DFT results

According to r2SCAN, Sc2RhIrGa4 in Amm2 has a density of electronic states at ε_F of 0.56 per eV per atom.
According to r2SCAN, the (013) surface of CaFeOSe in Pnma (ending in O over Fe) has an offset of occupied surface levels above the VB edge of 0.27 eV and an average surface stress (f_xx + f_yy)/2 (positive in tension) of 0.4 N/m.
At the r2SCAN level, SrIrO₄ in Cmc2₁, #36 shows a net magnetization of 0.00 μ_B/atom.
According to HSE06 with spin–orbit coupling, AuRhS₂ in R3̄m, #166 has a relaxation-time-normalized electrical conductivity of the undoped crystal parallel to the a axis at 900 K of 0.0012 ×10¹⁸ per Ω m s and a σ_c/τ (undoped, 900 K) of 0.0021 ×10¹⁸ per Ω m s.
At the r2SCAN+rVV10 level, LiTlCeSe₃ in P2₁/m, #11 shows a Li-site V_zz of 0.045 ×10²¹ V/m², an electric field gradient asymmetry η at the lithium nucleus of 0.68, an absolute value of eQV_zz/h at the lithium nucleus of 0.044 MHz, a highest nuclear quadrupole resonance frequency of lithium of 0.024 MHz, a Tl-site V_zz of 4.40 ×10²¹ V/m² and an electric field gradient asymmetry η at the thallium nucleus of 0.91.
According to r2SCAN+rVV10, C6H6BBrO2 in P-1 has a CBM effective mass of 2.20 m_0.
According to r2SCAN, V14MoAu in P4/mmm has a Mo-site V_zz of 2.04 ×10²¹ V/m², an electric field gradient asymmetry η at the molybdenum nucleus of 0.09, an absolute value of eQV_zz/h at the molybdenum nucleus of 1.09 MHz and a highest nuclear quadrupole resonance frequency of molybdenum of 0.326 MHz.
According to r2SCAN, Pd₄Pt₃Ga in C2/m, #12 has a ħω_p of 3.88 eV, a root mean square (RMS) electron velocity on the Fermi surface of 2.74 ×10⁵ m/s, a ρ·λ of 10.6 ×10⁻¹⁶ Ω m², a lowest plasma frequency ω_p of 3.40 eV, a maximum plasma frequency of 4.13 eV and a ρλ product along the best axis of 9.52 ×10⁻¹⁶ Ω m².
At the r2SCAN level, CsRb(NO₃)₂ in C2/c, #15 shows a computed E_g (direct) of 3.72 eV.
At the r2SCAN level, RhPd2Al2 in Cmmm shows a mean Bader atomic volume of rhodium of 21.2 Å³, a mean Bader atomic volume of palladium of 20.2 Å³ and a mean Bader atomic volume of aluminum of 5.1 Å³.
According to r2SCAN, Y₂Fe₁₂Co₅ in R3̄m, #166 has a cell volume per atom of 13.5 Å^3/atom.
At the HSE06 level, Fr₂NaGdCl₆ in Fm3̄m, #225 shows a computed E_gap of 6.33 eV.
At the r2SCAN+rVV10 shifted to the HSE06 gap level, C₄H₄N₂OS in P2₁/c, #14 shows a 589 nm refractive index along an indicatrix axis inclined at 42° to a of 1.60, a b-axis refractive index at 589 nm of 2.08 and a principal refractive index at 589 nm (axis inclined 41° to c) of 2.37.
According to r2SCAN+D3(BJ)-ATM, the (112̄0) facet of SrAuBi in P6̄m2, #187 (slab thickness = 7.2 Å) has an E_surf of 0.72 J/m^2.
At the r2SCAN+rVV10 level, Sr₂YPd₃Sb₄ in P4̄m2, #115 shows a real dielectric function ε_1(633 nm) of 5.9 and an imaginary permittivity ε″ at 633 nm of 8.7.
According to r2SCAN+rVV10, Fr₂LiAs in Cmcm, #63 has a computed E_g (direct) of 0.78 eV, a computed band gap with SOC of 0.80 eV and a computed smallest direct gap including spin–orbit coupling (SOC) of 0.80 eV.
According to r2SCAN+rVV10 and r2SCAN, Mg₂CdSe₃ in Cc, #9 (remark: signs depend on the cell's orientation) has a piezoelectric strain tensor component d11 of 4.1 pC/N, a piezoelectric strain tensor component d12 of -4.0 pC/N, a piezoelectric strain tensor component d13 of -0.1 pC/N, a piezoelectric strain tensor component d15 of 5.8 pC/N, a piezoelectric strain tensor component d24 of 6.4 pC/N and a piezoelectric strain tensor component d26 of -7.8 pC/N.
At the r2SCAN level, Mn₂CoPd in P4/mmm, #123 shows a cell volume per atom of 13.4 Å^3/atom.
At the r2SCAN level, the 193Ir Mössbauer effect in Mg₄Ir₂InSn in P6̄m2, #187 shows a mean IS (vs. metallic Ir) of 0.13 mm/s.
At the r2SCAN level, MgCrO₄ (magnesium chromate) in Cmcm, #63 shows an effective mass of holes in the a direction of 1.2 m_0, a hole mass along the b-axis of 2.6 m_0 and a hole effective mass along the c axis of 8.7 m_0.
According to r2SCAN, TiNiP in P-62m has an avg. Bader charge (Ti) of 1.44 e, an avg. Bader charge (Ni) of -0.17 e and an avg. Bader charge (P) of -1.26 e.
According to r2SCAN, Y₄RuBi in C2/c, #15 has a ρλ along the worst axis of 78.2 ×10⁻¹⁶ Ω m² and a spin polarization P of the electric current of -14 %.
According to HSE06, Te vacancy in HgZn3Te4 in Pmn21 (site 2a at 0 0.16 0.39) (remark: further charges may be stable) has a trap level E_t − E_v (2+/0) of 0.42 eV, a trap depth E_c − E_t (2+/0) of 1.23 eV, a trap level E_t − E_v (0/2-) of 1.53 eV and a trap depth E_c − E_t (0/2-) of 0.11 eV.
At the r2SCAN+rVV10 level, Zn2InGaAs2Te2 in Pm shows a cell volume per atom of 26.6 Å^3/atom.